r2SCAN gives orthorhombic Fe6CoPt5 in Immm a resistivity times mean free path along worst axis of 12.2 ×10⁻¹⁶ Ω m² and a spin polarisation of current of 63 %.
r2SCAN predicts that tetragonal La2Pd3AuGa4 in P-4m2 has a resistivity times mean free path along worst axis of 26.7 ×10⁻¹⁶ Ω m².
r2SCAN gives La2CuZn4Si3 in P-4m2 a resistivity times mean free path along worst axis of 103 ×10⁻¹⁶ Ω m².
r2SCAN gives orthorhombic Ca2PdCu2 in Immm a resistivity times mean free path along worst axis of 18.8 ×10⁻¹⁶ Ω m².
r2SCAN gives orthorhombic Nb14WPt in Cmmm a resistivity times mean free path along worst axis of 10.6 ×10⁻¹⁶ Ω m².
r2SCAN gives Sr2Ca2Zn in I4/mmm a resistivity times mean free path along worst axis of 19.2 ×10⁻¹⁶ Ω m² and a spin polarisation of current of -5 %.
r2SCAN predicts that tetragonal Pd4Zn3Si in I4/mmm has a resistivity times mean free path along worst axis of 9.15 ×10⁻¹⁶ Ω m².
r2SCAN predicts that orthorhombic Sr2Ag5Al5 in Amm2 has a resistivity times mean free path along worst axis of 29.6 ×10⁻¹⁶ Ω m².
r2SCAN predicts that hexagonal Li5Ni3N3 in P-62m has a resistivity times mean free path along worst axis of 213 ×10⁻¹⁶ Ω m².
r2SCAN gives orthorhombic Tm2ReC2 in Pnma a resistivity times mean free path along worst axis of 33.5 ×10⁻¹⁶ Ω m².
r2SCAN gives trigonal Sc2Pd3Cu in P-3m1 a resistivity times mean free path along worst axis of 12.6 ×10⁻¹⁶ Ω m².
r2SCAN predicts that orthorhombic CaPd6Cu6 in Immm has a resistivity times mean free path along worst axis of 18.5 ×10⁻¹⁶ Ω m².
r2SCAN gives tetragonal ScPt5Zn4 in P4/mmm a resistivity times mean free path along worst axis of 20.0 ×10⁻¹⁶ Ω m².
r2SCAN gives tetragonal Ti5MoFe4 in P4/mmm a resistivity times mean free path along worst axis of 34.5 ×10⁻¹⁶ Ω m².
r2SCAN predicts that orthorhombic Sr2NiCu3 in Fmmm has a resistivity times mean free path along worst axis of 24.7 ×10⁻¹⁶ Ω m².
r2SCAN predicts that Au6ZnSb in P4/mmm has a resistivity times mean free path along worst axis of 14.4 ×10⁻¹⁶ Ω m².
r2SCAN predicts that tetragonal SrRhPdGe2 in I-4m2 has a resistivity times mean free path along worst axis of 20.1 ×10⁻¹⁶ Ω m².
r2SCAN predicts that rhombohedral Pt3CuAs8 in R-3 has a resistivity times mean free path along worst axis of 29.9 ×10⁻¹⁶ Ω m².
r2SCAN gives orthorhombic Sr2Al3Si4 in Cmce a resistivity times mean free path along worst axis of 56.9 ×10⁻¹⁶ Ω m².
r2SCAN predicts that YbNiIr in Imma has a resistivity times mean free path along worst axis of 14.3 ×10⁻¹⁶ Ω m² and a spin polarisation of current of 17 %.
r2SCAN gives tetragonal LaScZn in P4/nmm a resistivity times mean free path along worst axis of 25.3 ×10⁻¹⁶ Ω m².
r2SCAN gives Y5Sn4 in P63/mcm a resistivity times mean free path along worst axis of 60.3 ×10⁻¹⁶ Ω m².
r2SCAN predicts that monoclinic Ca2Pd2Zn in C2/c has a resistivity times mean free path along worst axis of 22.8 ×10⁻¹⁶ Ω m².
r2SCAN predicts that rhombohedral Nb2V3Mo2 in R-3m has a resistivity times mean free path along worst axis of 11.0 ×10⁻¹⁶ Ω m².
r2SCAN gives orthorhombic Zr2Zn2In in Cmmm a resistivity times mean free path along worst axis of 23.1 ×10⁻¹⁶ Ω m².
r2SCAN+rVV10 predicts that trigonal Pt2SbTe3 in P-3m1 has a resistivity times mean free path along worst axis of 26.9 ×10⁻¹⁶ Ω m².
r2SCAN predicts that tetragonal Ca2NiRh3Ga4 in P-4m2 has a resistivity times mean free path along worst axis of 25.2 ×10⁻¹⁶ Ω m².
r2SCAN gives tetragonal V2Ni9Pd in P4/mmm a resistivity times mean free path along worst axis of 45.1 ×10⁻¹⁶ Ω m².
r2SCAN gives monoclinic Cu6Au3Zn in P21/m a resistivity times mean free path along worst axis of 11.2 ×10⁻¹⁶ Ω m².
r2SCAN predicts that orthorhombic Mn2Pt5Zn in Pbam has a resistivity times mean free path along worst axis of 21.1 ×10⁻¹⁶ Ω m² and a spin polarisation of current of 40 %.
r2SCAN gives CaYPt2P2 in P-3m1 a resistivity times mean free path along worst axis of 881 ×10⁻¹⁶ Ω m².
r2SCAN+rVV10 gives Y4IrSe2 in Cmcm a resistivity times mean free path along worst axis of 54.5 ×10⁻¹⁶ Ω m² and a spin polarisation of current of 23 %.